Calculated properties

Compound; Symmetry; Functional; Result
DyFe2Co9; P4/mbm; r2SCAN meta-GGA; "volume of the conventional unit cell (Z = 2) 298.3 Å³; volume per atom 12.43 Å³"
TaNbMo2P4; Amm2; BEEF-vdW; volume of the conventional unit cell (16 atoms) 243.7 Å³
NbTaTi2N4; Pmm2; rVV10; "volume of the conventional unit cell 83.41 Å³; number of atoms in the cell 8; volume per atom 10.43 Å³"
Au; Im-3m; AM05; volume of the conventional unit cell (2 atoms) 33.89 Å³